First-principles data

yttrium bromide (YBr$_3$) (C2/m) by MACE-MPA-0+D3(BJ) (machine-learned potential) → volume of the conventional unit cell 553.9 Å³, number of formula units Z 4
InRuO4 (I41md) by DFT-r2SCAN → volume of the conventional unit cell (Z = 4) 282.5 Å³